Calculated properties

formula  space group  case  method  median mean free path of heat-carrying phonons [nm]  median speed of heat-carrying phonons [km/s]  κ-weighted median phonon relaxation time [ps]
ordered Mg0.4Cd0.6Se  I-4m2, no. 119  temperature: 300 K  r²SCAN+rVV10  74  1.8  47